First-principles data

compound, space group, case, method, V/N [A^3/atom]
Cr2 Li3 Pa1 Se6, "C2/m, no. 12", -, DFT-r2SCAN, 20.6
La1 N2 O1 Ta1, "P2₁/c, no. 14", -, DFT-r2SCAN, 13.2
Pd2 S1, "Pbam, no. 55", -, r²SCAN+rVV10, 16.4
Sr3Au8Al3, C2/m, -, DFT-r2SCAN, 21.7
Ti2CN4, P-3m1, -, SCAN+rVV10, 10.4
O4 Sr1 Zn3, "Pmn2₁, no. 31", -, DFT-r2SCAN, 13.6
CoPt4Ni, P4/mmm, +0.75% uniaxial strain along [100], MACE-MPA-0 (machine-learned potential), 14.3
Ca1 Cl6 Ge1 Mg1, "P4₂nm, no. 102", -, r²SCAN+rVV10, 25.1